{"compound": "Sr₂MgPd₄Ge₃", "space_group": "P4̄m2, No. 115", "method": "r²SCAN", "C11 [GPa]": 120, "C12 [GPa]": 58.2, "C13 [GPa]": 78.0, "C33 [GPa]": 112, "C44 [GPa]": 37.3, "C66 [GPa]": 20.7}
{"compound": "BaZn₆Si₂", "space_group": "P4/mmm, No. 123", "method": "r²SCAN", "C11 [GPa]": 145, "C12 [GPa]": 20.1, "C13 [GPa]": 45.5, "C33 [GPa]": 57.7, "C44 [GPa]": 49.2, "C66 [GPa]": 36.8}